Calculated properties

crystal	symmetry	system	theory	result
Na2CrH2F8	C2/m	-	r2SCAN+U	calculated smallest direct gap 1.39 eV
Fe$_{7}$Sc$_{3}$B$_{2}$	R$\bar{3}$m, no. 166	-	r2SCAN	cell volume per atom 12.7 A^3/atom
IrRuSrO$_{6}$	P312, no. 149	-	r2SCAN	ω$_{max}$ 658 1/cm; average phonon frequency ⟨ω⟩ 355 1/cm; Debye temperature Θ$_{D}$ based on the mean phonon frequency ⟨ω⟩ 680 K; widest gap in the phonon density of states 93 1/cm; zero-point energy correction 65.9 meV atom⁻¹; specific heat at constant volume at 298 K 0.359 kJ/(kg K)
VFeSc$_{2}$O$_{6}$	R3, no. 146	(0001) biaxial strain, ε$_{∥}$ = -2.4%, ε$_{⊥}$ = 0	rMS-RPBEl	spin polarization P close to the Fermi level -13.43 %; largest single-site spin moment (m$_{max}$) 2.606 Bohr magnetons